First-principles data

| Compound | Symmetry | Functional | Remark | Result |
|---|---|---|---|---|
| SnGeBi4Te8 | Cm | PBE+D3(BJ) | - | volume of the conventional unit cell (28 atoms) 904.7 Å³ |
| monoclinic Mo₂Ta₂C₃ | No. 12 | HSE | - | cell volume 164.9 Å³; number of atoms in the cell 14 |
| tetragonal silver selenide (Ag₂Se) | No. 115 | GGA-PBE | - | cell volume V 1244 Å³; number of formula units Z 5; volume per atom 82.95 Å³ |
| RbCsPdC2 | P3m1 | vdW-DF-cx | - | cell volume 136.2 Å³; number of formula units Z 1; volume per atom 27.25 Å³ |
| rhombohedral YBiSe₃ | No. 160 | r2SCAN+rVV10 | - | cell volume V (hexagonal axes) 429.3 Å³; number of atoms in the cell 15 |
| rock-salt zinc oxide | No. 225 | PBEsol+U | - | volume of the unit cell (Z = 4) 77.96 Å³ |
| cubic La₃SbSe₃ | No. 198 | HSEsol | - | unit-cell volume (Z = 4) 764.4 Å³; volume per atom 27.30 Å³ |
| trigonal TiPtSe₂Te₂ | No. 156 | r2SCAN+D3(BJ) | - | conventional cell volume 147.6 Å³; number of formula units Z 1 |
| Sc2HfCu | P4/mmm | BEEF-vdW | - | unit cell volume (Z = 1) 81.09 Å³ |
| Cr2AuN | Pmmn | PET-OMat-S (machine-learned potential) | not the ground state | unit cell volume 96.74 Å³; number of atoms in the cell 8 |
| layered perovskite distrontium ruthenate | No. 139 | BLYP | - | unit cell volume (Z = 2) 201.6 Å³ |
| orthorhombic Zr₆Zn₅Sn | No. 71 | r²SCAN | - | unit cell volume (Z = 2) 455.0 Å³ |